Simulation summary

Task: estimate the r2SCAN meta-GGA result for Sn3Si3N8 [C2].
Answer: cell volume 338.6 Å³, number of formula units Z 2 and volume per atom 12.09 Å³

Q: What does SevenNet-0 (machine-learned potential) give for Os4TlCsO12 [I-4m2] (remark: doubtful)?
A: The volume of the unit cell (Z = 2) is 539.4 Å³.

Task: estimate the PET-MAD-S 1.6 (machine-learned potential) result for In2Ga3N4Sb [Imm2].
Answer: unit-cell volume 338.7 Å³, number of atoms in the cell 20 and volume per atom 16.94 Å³

Task: estimate the r2SCAN+rVV10 result for CaSr3Br8 [Pm-3m].
Answer: volume of the conventional unit cell 387.0 Å³ and number of formula units Z 1

Q: What does r2SCAN meta-GGA give for GaInLi2O4 [C2/m]?
A: The unit-cell volume (16 atoms) is 158.8 Å³.

Q: What does MACE-MPA-0 (machine-learned potential) give for Ga2AlIr2Y2 [Cm]?
A: The conventional cell volume (Z = 2) is 267.5 Å³.

Q: What does r2SCAN meta-GGA give for PtMg2 [P6_222]?
A: The cell volume (9 atoms) is 151.6 Å³.

Task: estimate the r2SCAN meta-GGA result for In11PtLa3 [P4/mmm].
Answer: volume of the unit cell (Z = 1) 388.5 Å³

Q: What does r2SCAN meta-GGA give for Cd3Zr2 [I4/mmm]?
A: The conventional cell volume (Z = 2) is 216.4 Å³ and the volume per atom is 21.64 Å³.

Task: estimate the GFN1-xTB (tight binding) result for ordered WS1.5Se0.5 [R3m] (remark: doubtful: it relaxed to a cell whose proportions differ from the given one's by over 8%).
Answer: conventional cell volume (hexagonal axes) 623.0 Å³ and number of atoms in the cell 36

Q: What does r2SCAN meta-GGA give for LuTaGe4 [Amm2]?
A: The volume of the unit cell is 216.4 Å³ and the number of atoms in the cell is 12.

Q: What does r2SCAN+rVV10 give for W2Pb3Te7 [P1]?
A: The volume of the unit cell (Z = 2) is 737.5 Å³.